Computed values

crystal	space group	method	remark	result
monoclinic CoPd2Au2Cu	Pm, No. 6	PET-OMat-S (machine-learned potential)	-	unit cell volume (Z = 1) 90.82 Å³
B2NAs	P-4m2	MACE-MPA-0 (machine-learned potential)	doubtful: it relaxed to a cell whose proportions differ from the given one's by over 8%	unit cell volume 38.98 Å³; number of formula units Z 1; volume per atom 9.745 Å³
Sc4Nb2In3C3	C2/c	r2SCAN	-	unit cell volume 834.7 Å³; number of formula units Z 4
anti-CdCl2-type cesium oxide	-	r2SCAN	-	unit cell volume (hexagonal axes) 309.3 Å³; number of atoms in the cell 9
trigonal PbSi5Ge6	P3m1, No. 156	RPBE	-	unit cell volume 296.3 Å³; number of formula units Z 1; volume per atom 24.70 Å³
PbAt2	R-3m	rev-vdW-DF2	-	unit cell volume (hexagonal axes, Z = 6) 806.6 Å³; volume per atom 44.81 Å³
monoclinic Sb3AsS6	P21/m, No. 11	SevenNet-l3i5+D3(BJ) (machine-learned potential)	-	unit cell volume 469.4 Å³; number of formula units Z 2; volume per atom 23.47 Å³
orthorhombic InAl3N3P	Amm2, No. 38	r2SCAN	-	unit cell volume (Z = 2) 220.2 Å³; volume per atom 13.76 Å³
Cs16Ag8Bi7IrBr48	I4/m	HSEsol	-	unit cell volume (160 atoms) 5501 Å³
Cd3SbCl3	Pm	MACE-MPA-0 (machine-learned potential)	-	unit cell volume 264.9 Å³; number of atoms in the cell 7
cubic Zn4TeS3	P-43m, No. 215	PBE	-	unit cell volume 177.0 Å³; number of atoms in the cell 8
monoclinic AlCo	C2/m, No. 12	PET-OMat-S (machine-learned potential)	-	unit cell volume (Z = 10) 256.3 Å³
trigonal SnSi7C8	P3m1, No. 156	PET-OMAD-S (machine-learned potential)	-	unit cell volume 176.0 Å³; number of formula units Z 1
orthorhombic InGaAs2	Amm2, No. 38	r2SCAN	-	unit cell volume 815.9 Å³; number of formula units Z 8; volume per atom 25.50 Å³
Rb2Ga2As2O	C2/m	LDA	-	unit cell volume (14 atoms) 320.8 Å³
monoclinic C4H7BrClNS2	Cc, No. 9	PBEsol	-	unit cell volume 862.5 Å³; number of formula units Z 4
A15 Ta3Au	Pm-3n, No. 223	PET-OMat-S (machine-learned potential)	-	unit cell volume (Z = 2) 143.4 Å³
tetragonal Sc(SO4)Cl	P4/nmm, No. 129	r2SCAN	-	unit cell volume 213.9 Å³; number of atoms in the cell 14; volume per atom 15.28 Å³
hexagonal zinc selenide	P6222, No. 180	r2SCAN	-	unit cell volume (6 atoms) 123.7 Å³; volume per atom 20.61 Å³
chlorargyrite (silver chloride)	-	GFN1-xTB (tight binding)	-	unit cell volume 173.7 Å³; number of formula units Z 4; volume per atom 21.72 Å³
tetragonal Ta2Ru5AlB2	P4/mbm, No. 127	PBE	-	unit cell volume 258.0 Å³; number of formula units Z 2
monoclinic SrK2O2	C2/m, No. 12	r2SCAN+D3(BJ)	doubtful: it relaxed to a cell whose proportions differ from the given one's by over 8%	unit cell volume (10 atoms) 204.0 Å³
HfAs2	P4/nmm	r2SCAN	-	unit cell volume (6 atoms) 113.2 Å³
tetragonal YZrAs	P4/nmm, No. 129	optB86b-vdW	-	unit cell volume (6 atoms) 132.3 Å³
WTiSiC3	P3m1	PBEsol	-	unit cell volume 71.69 Å³; number of atoms in the cell 6
monoclinic Cu2MgIn2Se5	Cm, No. 8	PBEsol	-	unit cell volume (Z = 2) 490.2 Å³; volume per atom 24.51 Å³
BaPdCuGa	R3m	optPBE-vdW	-	unit cell volume (hexagonal axes) 287.0 Å³; number of formula units Z 3
monoclinic In3TeS2	C2/m, No. 12	PET-OMAD-S+D3(BJ) (machine-learned potential)	-	unit cell volume 667.3 Å³; number of atoms in the cell 24
ZrIrSi	Pnma	PET-OMAD-S (machine-learned potential)	-	unit cell volume 189.3 Å³; number of atoms in the cell 12
CsCl-type iron rhodium	-	PBEsol	-	unit cell volume (2 atoms) 26.08 Å³
cubic MnNi6AlH	F-43m, No. 216	PBE	-	unit cell volume 370.4 Å³; number of atoms in the cell 36
tetragonal CaAg2GeS4	I-42m, No. 121	HSE06	-	unit cell volume (16 atoms) 350.8 Å³